Computed values

Ag2MgZr2F14 [C2/m] by DFT (r2SCAN) -> mean Bader charge (Ag) 1.33 e, mean Bader charge (Mg) 1.81 e, mean Bader charge (Zr) 2.91 e, mean Bader charge (F) -0.74 e
ZnSr₃N₂O [P4/mmm] by DFT (LDA) -> bulk modulus 88 GPa
VAl₃ (vanadium trialuminide) [Pm-3m], pressurized to 12 GPa by PBEsol+DMFT -> largest lasting moment of a d shell in the paramagnet 0.604 μB, largest instantaneous moment of a d shell 1.939 μB, mass enhancement of the quasiparticles 1.399
NiTcSc₂ [Fm-3m], spin-orbit: if heavy by DFT (r2SCAN) -> resistivity at 300 K of a square wire 8 nm wide in r2SCAN, with any correction for spin-orbit coupling 16.0 μΩ cm
In₀.₈₃Si₀.₁₇O₁.₅₈ glass by r2SCAN+rVV10 (remark: a learned potential made the glass; this method failed its lab check; its conductivities tend to be low) -> Allen-Feldman thermal conductivity (100 K) 0.414 W/(m K), Allen-Feldman thermal conductivity (150 K) 0.535 W/(m K), Allen-Feldman thermal conductivity (200 K) 0.615 W/(m K), Allen-Feldman thermal conductivity (250 K) 0.670 W/(m K), Allen-Feldman thermal conductivity (400 K) 0.752 W/(m K), Allen-Feldman thermal conductivity (500 K) 0.777 W/(m K)
SnAl₃Sc₄ [Pmm2], tin-119 Mössbauer spectra by DFT (r2SCAN) -> isomer shift against CaSnO3 or SnO2 (Sn) 1.78 mm/s, quadrupole splitting (Sn) 0.49 mm/s, field gradient Vzz (Sn) -5.79 ×10²¹ V/m², field gradient's asymmetry (Sn) 0.44
C₁₆H₁₃BN₂ [P2₁] by hybrid DFT (HSE06) -> calculated band gap 2.88 eV
PbSrTe₂ [R-3m] by r2SCAN+rVV10 shifted to the HSE06 gap -> refractive index at long wavelengths 3.01, electronic permittivity 9.04, refractive index at 589 nm 3.52, birefringence at long wavelengths 0.077, birefringence at 589 nm 0.179, onset of direct absorption at 1 per μm 2.40 eV